First-principles data

Ba3Zr2O7 (I4/mmm) / harmonic phonons in HSE06 (as a correction to r2SCAN's) / lattice vibrational entropy at 298 K from HSE06 harmonic phonons 324 J/(mol K) / heat capacity at 298 K in the harmonic approximation (HSE06) 253 J/(mol K) / first phononic band gap edge ratio ω_top/ω_bottom from HSE06 (1 when there is no gap) 1.09 / highest Γ-point phonon frequency without LO-TO splitting (HSE06) 667 cm-1 / wavenumber of the largest imaginary mode at the HSE06 level (written as negative, 0 if absent) 0 cm-1 / lowest ω_opt(Γ) from HSE06 (< 0 if imaginary) 66 cm-1
Ti2AlN (P63/mmc) / PBEsol+DMFT / Sommerfeld coefficient 5.220 mJ/(mol K²) [lab value: Sommerfeld coefficient = 5.92 mJ/(mol K²) (MAX phase, low-temperature heat capacity)]
Bi25TiO39 (P1) / r2SCAN+U / energy above the ground-state hull 23 meV/atom / total density of states (TDOS) at EF 0.13 per eV per atom / band value of the electronic specific heat coefficient 19.5 mJ/(mol K²) / mass density 9.06 g cm⁻³ / ΔHf (incl. SOC) -1.281 eV atom⁻¹
Cs3Mo2O7Br (P63/mmc) / r²SCAN / Cv(50 K) 127 J/(mol K) / Cv(100 K) 186 J/(mol K) / Cv(200 K) 238 J/(mol K) / Cv(298 K) 264 J/(mol K) / Cv(600 K) 302 J/(mol K) / Cv(1000 K) 315 J/(mol K)
LaNiAl (C2/m) / r²SCAN / energy above the ground-state hull 0.0 meV/atom / crystal binding energy relative to isolated atoms 4.59 eV atom⁻¹ / total density of states (TDOS) at EF 0.43 per eV per atom / band value of the electronic specific heat coefficient 3.06 mJ/(mol K²) / mass density 5.95 g cm⁻³ [lab value: LaNiAl (phase not stated): Sommerfeld coefficient = 1.899 mJ/(mol K²) (heat capacity)]
Y2Pd2Ag3 (C2/m) / r²SCAN / energy above the ground-state hull 30 meV/atom / crystal binding energy relative to isolated atoms 4.11 eV atom⁻¹ / total density of states (TDOS) at EF 0.43 per eV per atom / band value of the electronic specific heat coefficient 7.07 mJ/(mol K²) / mass density 8.37 g cm⁻³
Ba3Pa2PuN6 (C2/m) / r²SCAN / energy above the ground-state hull 0.0 meV/atom / crystal binding energy relative to isolated atoms 5.67 eV atom⁻¹ / total density of states (TDOS) at EF 0.33 per eV per atom / band value of the electronic specific heat coefficient 9.5 mJ/(mol K²) / mass density 9.10 g cm⁻³ / ΔHf (incl. SOC) -1.452 eV atom⁻¹
low quartz (SiO2) / r²SCAN / 298.15 K entropy 41.58 J/(mol K) [lab value: standard entropy = 41.8 J/(mol K) (alpha quartz)]